AlB2 (P6/mmm) by r2SCAN+D3(BJ)-ATM -> conventional cell volume (Z = 1) 25.11 Å³
In4La3Ge2 (C2/m) by DFT-HSE06 -> conventional cell volume (Z = 2) 496.5 Å³
TiHfPb2O6 (Pmm2) by rVV10+U -> conventional cell volume 140.2 Å³, number of formula units Z 1
Cs4ZrTe3Se (P21/m) by r2SCAN+rVV10 -> conventional cell volume (18 atoms) 804.2 Å³
Al3PdLa3Ge2 (P-62m) by DFT-r2SCAN -> conventional cell volume (9 atoms) 205.7 Å³
SnPdSm (P-62m) by DFT-PBE -> conventional cell volume (Z = 3) 205.7 Å³
Zn5CuCa2 (Cmcm) by DFT-r2SCAN -> conventional cell volume 609.9 Å³, number of formula units Z 4, volume per atom 19.06 Å³
SiSTe (P21/c) by r2SCAN+D3(BJ) -> conventional cell volume 349.8 Å³, number of atoms in the cell 12
Zr3HfC4 (Pm-3m) by DFT-r2SCAN -> conventional cell volume 103.4 Å³, number of atoms in the cell 8
TiO2-II by DFT-PBEsol -> conventional cell volume (Z = 4) 121.8 Å³
Al2In2P3Sb (Cm) by DFT-PBEsol -> conventional cell volume 395.6 Å³, number of formula units Z 2
TiZrCl8 (P2) by PBE+D3(BJ) -> conventional cell volume 261.9 Å³, number of formula units Z 1
2H-GeC by PET-OMAD-S (machine-learned potential) -> conventional cell volume 47.58 Å³, number of formula units Z 2
PdPtIr2Si4 (Pm) by DFT (LDA) -> conventional cell volume 113.9 Å³, number of atoms in the cell 8
Bi2Sb2Se3Te3 (Pm) by DFT (LDA) -> conventional cell volume 292.5 Å³, number of atoms in the cell 10
RbSb (P2_1/c) by r2SCAN+rVV10 -> conventional cell volume (Z = 8) 662.1 Å³
PdCoPAs (Pmm2) by DFT-r2SCAN -> conventional cell volume (8 atoms) 116.0 Å³, volume per atom 14.50 Å³
wurtzite AlN by revPBE+D3 -> conventional cell volume 42.10 Å³, number of atoms in the cell 4
ScY3O6 (Cmc2_1) by DFT-PBEsol -> conventional cell volume 529.3 Å³, number of atoms in the cell 40
ScIn4O6HCl4 (P2_1/m) by optB86b-vdW -> conventional cell volume 562.9 Å³, number of formula units Z 2, volume per atom 17.59 Å³
delta-Pd2Al3 (P-3m1) by DFT-r2SCAN -> conventional cell volume 79.50 Å³, number of formula units Z 1
C3H7N9O (P21/c) by r2SCAN+rVV10 -> conventional cell volume (80 atoms) 722.4 Å³
Ba2Zn4SiGe3O14 (Pm) by DFT-r2SCAN -> conventional cell volume 357.3 Å³, number of formula units Z 1
MoLiO2 (R-3m) by r2SCAN+U+rVV10 -> conventional cell volume (hexagonal axes, 12 atoms) 119.8 Å³